Simulation summary

LuPt2Zn (space group Fm-3m, No. 225); r2SCAN meta-GGA; ρ 15.35 g/cm³; cohesive energy (E_coh) 5.23 eV per atom; DOS at E_F 0.45 per eV per atom
η-Mo3Mn3C; r2SCAN meta-GGA; formation energy from the elements -0.05 eV per atom
ZnSe; DFT (PBEsol); bulk modulus K 66 GPa [experiment: bulk modulus = 62.4 GPa (zincblende)]
NaCl-type SmBi; r2SCAN+rVV10; ρ 9.12 g/cm³; energy relative to competing phases -250 meV/atom; DOS at E_F 0.12 per eV per atom
Ba2TeCl3 (space group I4/mmm, No. 139); DFT (PBE); mean atomic volume 35.6 A^3/atom
GaIn3Sb3As (space group Aem2); DFT (PBE); theoretical bandgap energy 0.00 eV
TaNbCN (space group R3m, No. 160); r2SCAN meta-GGA (remark: doubtful: it includes the strain energy of another functional's geometry); formation energy from the elements -0.95 eV per atom
YNb4C5 (space group R-3m, No. 166); r2SCAN meta-GGA; mean atomic volume 12.0 A^3/atom
CoRhAl3 (space group P3m1, No. 156); DFT (PBEsol); bulk modulus K 153 GPa
IrPtAl2 (space group P4/mmm); DFT (PBEsol); wavenumber of the lowest-lying optical phonon at the Brillouin zone centre (negative if imaginary) 61.14 cm-1
rutile RhO2, -3% equibiaxial strain in (110); r2SCAN meta-GGA; theoretical bandgap energy 0.00 eV
Ga2ZrBr6 (space group P2_1/c, No. 14); r2SCAN+rVV10; ρ 4.34 g/cm³; cohesive energy (E_coh) 3.46 eV per atom